Calculated properties

[r2SCAN+rVV10] NaMoO3(OH)·H2O [P21]: net magnetic moment = 0.0 μB per atom
[r²SCAN] TiCoSi [P-62m]: net magnetic moment = 0.0 μB per atom
[r2SCAN+D4] MoO2(HPO4)·H2O [P2_1/m]: net magnetic moment = 0.0 μB per atom
[r²SCAN] Pd5GaAs [P4/mmm]: net magnetic moment = 0.0 μB per atom